{"compound": "FeSnMgF6 (100) surface", "space_group": "No. 5", "system": "5.3 Å slab", "method": "r²SCAN+rVV10", "magnetic moment [μB/atom]": 0.44}
{"compound": "MnMg6As2", "space_group": "No. 189", "system": "ε = +1.5% along [0001], all other strain components zero", "method": "DFT (LDA)", "magnetic moment [μB/atom]": 0.38}
{"compound": "Hf2Ti3GeO12", "space_group": "Cmm2", "method": "DFT-r2SCAN", "magnetic moment [μB/atom]": 0.00}
{"compound": "TiBrI2", "space_group": "Ama2", "method": "DFT (LDA)", "remark": "doubtful: the k-mesh, or the interpolation on it, may be too coarse", "magnetic moment [μB/atom]": 0.12}
{"compound": "SnAuMgLi", "space_group": "No. 216", "method": "r²SCAN+rVV10", "magnetic moment [μB/atom]": 0.00}
{"compound": "UI2F", "space_group": "No. 160", "method": "r²SCAN+rVV10", "magnetic moment [μB/atom]": 0.75}
{"compound": "W4ScN6", "space_group": "No. 162", "method": "DFT-r2SCAN", "magnetic moment [μB/atom]": 0.00}
{"compound": "RuO5P", "space_group": "No. 15", "method": "DFT-r2SCAN", "magnetic moment [μB/atom]": 0.00}
{"compound": "Al2Ca3Si3O12", "space_group": "No. 230", "method": "DFT-r2SCAN", "magnetic moment [μB/atom]": 0.00}
{"compound": "CaPbV2O8", "space_group": "C2", "method": "r²SCAN+U", "magnetic moment [μB/atom]": 0.00}
{"compound": "PrGaSe2", "space_group": "Pm", "method": "PBEsol+SOC", "magnetic moment [μB/atom]": 0.49}
{"compound": "thiospinel Co2ZnS4", "method": "HSEsol", "magnetic moment [μB/atom]": 0.00}